According to r²SCAN+U, with HSE06's ε∞, cubic Ba₂NiWO₆ (Fm3̄m) has a maximum phonon frequency ω_max at Γ (with NAC) of 814 cm^-1 and a width of the range with a negative dielectric constant within the 30–330 cm⁻¹ window of 46 cm^-1.